Computed values

Sr4In2Zn6Sn3Ge5 in Fmm2
functional: PBEsol
conventional cell volume: 1807 Å³
number of formula units Z: 4

Sb4TeSe5 in P21/m
functional: r2SCAN+rVV10
unit cell volume: 576.8 Å³
number of formula units Z: 2
volume per atom: 28.84 Å³

Al1 As1 In2 Se3 in Cm, no. 8
functional: r2SCAN+rVV10
unit cell volume: 380.9 Å³
number of atoms in the cell: 14

Ce2 Cs3 S6 Th1 in C2/m, no. 12
functional: r2SCAN+rVV10
unit cell volume: 745.0 Å³
number of atoms in the cell: 24

Y2Ru3Cu in R-3m
functional: PBEsol
unit cell volume (hexagonal axes): 303.7 Å³
number of formula units Z: 3
volume per atom: 16.87 Å³

Ni3 Te4 in C2/m, no. 12
functional: LDA
conventional cell volume (14 atoms): 272.4 Å³
volume per atom: 19.46 Å³

Ca1 Ge1 Pb1 Sn1 Te4 in Pmmm, no. 47
functional: r2SCAN+rVV10
unit cell volume (8 atoms): 250.5 Å³

zirconium trisulfide in P2₁/m, no. 11
functional: r2SCAN+D3(BJ)
volume of the unit cell (Z = 2): 166.2 Å³
volume per atom: 20.78 Å³

Cu1 Ir1 La2 Pd1 in P4/nmm, no. 129
functional: r2SCAN
unit cell volume: 232.2 Å³
number of formula units Z: 2

TlInSe2 in R3m
functional: HSE06+D3
cell volume V (hexagonal axes, Z = 3): 308.2 Å³

Ca2 In2 O5 in Ima2, no. 46
functional: LDA
unit cell volume (36 atoms): 493.3 Å³

Ge2 P4 Ru1 Sn2 in P1, no. 1
functional: HSE06
unit cell volume (Z = 1): 179.0 Å³

Ag2 Ba1 S4 Sn1 in I222, no. 23
functional: r2SCAN+rVV10
conventional cell volume: 395.7 Å³
number of formula units Z: 2

ScGaAl2N4 in Pm
functional: PBEsol
volume of the unit cell: 92.71 Å³
number of formula units Z: 1

L12 ScPt3 in Pm-3m
functional: r2SCAN
unit-cell volume (4 atoms): 62.90 Å³

matlockite-type strontium fluorochloride
functional: optB86b-vdW
volume of the conventional unit cell (Z = 2): 117.6 Å³
volume per atom: 19.60 Å³